DFT results

compound	symmetry	method	refr. index	optical anisotropy Δn
ReCdCO₆	P1̄, no. 2	r2SCAN, of the electrons alone, at long wavelengths	1.698	0.129